Crystal, Space group, Theory, Result
LiInSeTe, "R3m, no. 160", SG4, "volume of the unit cell (hexagonal axes, Z = 3) 346.0 Å³"
Ru2SiO7, P21, r2SCAN+rVV10, unit cell volume 700.2 Å³; number of formula units Z 6; volume per atom 11.67 Å³
Y2Zr3Rh2, C2/m, r2SCAN, unit cell volume 320.0 Å³; number of atoms in the cell 14
CoNi5Al9, R3, r2SCAN, conventional cell volume (hexagonal axes) 605.7 Å³; number of atoms in the cell 45; volume per atom 13.46 Å³
KLaZrNbO6, "F-43m, no. 216", vdW-DF-C09, cell volume (Z = 4) 539.3 Å³; volume per atom 13.48 Å³
Ni5Ag3In4, P3m1, r2SCAN, cell volume V (12 atoms) 185.4 Å³
Y3O5, "P63/mcm, no. 193", r2SCAN, unit cell volume 195.0 Å³; number of atoms in the cell 16
Sr2AuO2Br, "R-3m, no. 166", PBEsol, unit cell volume (hexagonal axes) 406.7 Å³; number of formula units Z 3
Cu2HgGeS3Se, "Cm, no. 8", AM05, cell volume (Z = 2) 331.7 Å³
V6AlSn, "Pm-3, no. 200", MS-PBEl, unit cell volume (8 atoms) 115.7 Å³
K2LiGaAs2, "Cmce, no. 64", r2SCAN, unit cell volume 1187 Å³; number of formula units Z 8; volume per atom 24.73 Å³
PbPt2S2Te, P-4m2, PET-OMAD-S (machine-learned potential), unit-cell volume (12 atoms) 287.0 Å³